1. RhHfGe (Pnma, orthorhombic): HSE06 unit cell volume (Z = 4) 195.7 Å³
2. Rh6Zr2H (Fm-3m, cubic): r²SCAN unit cell volume 492.5 Å³, number of formula units Z 4, volume per atom 13.68 Å³
3. ordered Sc0.2Al0.8N (Immm, orthorhombic): MACE-MPA-0 (machine-learned potential) unit cell volume 183.3 Å³, number of atoms in the cell 20
4. HgCaRb2F6 (R3, rhombohedral): r²SCAN unit cell volume (hexagonal axes, Z = 3) 592.5 Å³
5. V2NbO6 (Pca21, orthorhombic): r2SCAN+U unit cell volume (36 atoms) 379.8 Å³
6. Ba4As2ICl (P2/m, monoclinic): r2SCAN+rVV10 unit cell volume 311.2 Å³, number of formula units Z 1
7. MnLi2N2 (P-3m1, trigonal): r²SCAN unit cell volume (Z = 1) 41.35 Å³
8. Fe12CN2 (P312, trigonal): r²SCAN unit cell volume 161.4 Å³, number of atoms in the cell 15
9. AgAuRb2Se2 (C2/m, monoclinic): optB88-vdW unit cell volume (12 atoms) 428.6 Å³
10. Mo3Nb2 (C2/m, monoclinic): PBEsol unit cell volume (Z = 2) 160.9 Å³, volume per atom 16.09 Å³
11. Be8Co2MgSi (P-4m2, tetragonal): r²SCAN unit cell volume (12 atoms) 105.5 Å³, volume per atom 8.790 Å³
12. Al6CuPt2 (P-3m1, trigonal): r2SCAN+SOC unit cell volume 150.0 Å³, number of atoms in the cell 9
13. NiPdCoSi6 (Imm2, orthorhombic): MACE-MPA-0 (machine-learned potential) unit cell volume (Z = 2) 254.5 Å³, volume per atom 14.14 Å³
14. SrAu2As2 (P4/nmm): SevenNet-l3i5 (machine-learned potential) unit cell volume (Z = 2) 229.0 Å³
15. Ni3Ti-type Pd3Ti: HISS unit cell volume 233.6 Å³, number of atoms in the cell 16
16. behierite (tantalum orthoborate): r²SCAN unit cell volume 212.4 Å³, number of atoms in the cell 24, volume per atom 8.850 Å³
17. Al9Cu4Ir2 (P-3m1, trigonal): PBEsol unit cell volume 225.0 Å³, number of formula units Z 1
18. Th2Pd2Sn (Immm): r²SCAN unit cell volume (Z = 2) 237.7 Å³
19. Rh6AlHf2Sc3 (Immm, orthorhombic): PBEsol unit cell volume 382.8 Å³, number of formula units Z 2
20. CoLuF5 (C2/c, monoclinic): PET-OMat-S (machine-learned potential) unit cell volume (Z = 4) 401.9 Å³
21. CuRh5Sc2B2 (P4/mbm, tetragonal): r²SCAN unit cell volume (20 atoms) 259.0 Å³, volume per atom 12.95 Å³
22. In3AlAs2Sb2 (P3m1): PET-OMAD-S (machine-learned potential) unit cell volume (8 atoms) 238.9 Å³
23. AlCuPtIr (F-43m, cubic): N12 unit cell volume (Z = 4) 213.4 Å³
24. BaO2 (barium dioxide) (Cmcm, orthorhombic): r²SCAN unit cell volume (Z = 4) 247.1 Å³
25. LaNaOS (P4/nmm, tetragonal): r2SCAN+rVV10 unit cell volume 157.0 Å³, number of formula units Z 2, volume per atom 19.62 Å³
26. AuPtPd (Cmcm, orthorhombic): r²SCAN unit cell volume (12 atoms) 190.3 Å³
27. H2HfTeO6 (R-3, rhombohedral): PET-MAD-S 1.6 (machine-learned potential) unit cell volume (hexagonal axes, 30 atoms) 272.3 Å³, volume per atom 9.078 Å³
28. Ga2In3As2Sb3 (Cm, monoclinic): r²SCAN unit cell volume 597.9 Å³, number of formula units Z 2
29. Pd4Fe3Si (I4/mmm, tetragonal): HISS (remark: not the ground state) unit cell volume (Z = 2) 230.1 Å³, volume per atom 14.38 Å³
30. CuPt-ordered InGaP2 (R3m): HSE06+D3 unit cell volume (hexagonal axes) 266.2 Å³, number of formula units Z 3
31. HfMoO5 (Pm): PET-MAD-S 1.6 (machine-learned potential) unit cell volume 94.45 Å³, number of atoms in the cell 7
32. In3WMo2O12 (C2/m, monoclinic): PBEsol unit cell volume 433.4 Å³, number of atoms in the cell 36, volume per atom 12.04 Å³